crystal & space group & method & result \\
\hline
BaB₂S₄ & No. 66 & r2SCAN shifted to the HSE06 gap & refractive index na at 589 nm 2.27; nb(589 nm) 2.15; c-axis refractive index at 589 nm 2.15 \\
Sr(AsF6)F & P-1 & r2SCAN shifted to the HSE06 gap & refractive index for 589 nm light polarised at an angle of 37° to the b-axis 1.43; index of refraction at 22° to the a-axis for a wavelength of 589 nm 1.44; refractive index at 589 nm at 54° to the c axis 1.45 \\
AgBi₂NbO₆ & No. 14 & r2SCAN shifted to the HSE06 gap & index of refraction at 24° to the a-axis for a wavelength of 589 nm 2.46; nb(589 nm) 2.51; refractive index at 589 nm at 53° to the c axis 2.59 \\
InGaO₃ II & - & r2SCAN shifted to the HSE06 gap & refractive index at 589 nm (E ⊥ c) 1.98; c-axis refractive index at 589 nm 1.97 \\